Calculated properties

Calculations on Ba3CdGe4Si in Cm with GGA-PBEsol yield a unit cell volume of 481.0 Å³ and a number of formula units Z of 2. With DFT-LDA, we obtain for scheelite strontium tungstate a cell volume (24 atoms) of 328.8 Å³. Calculations on FeInO5Zn2 in P63/mmc with PBE+U yield a unit-cell volume of 224.1 Å³, a number of atoms in the cell of 18 and a volume per atom of 12.45 Å³. Calculations on tungsten diarsenide in Cmc21 with GGA-PBEsol yield a unit cell volume of 201.7 Å³ and a number of formula units Z of 4.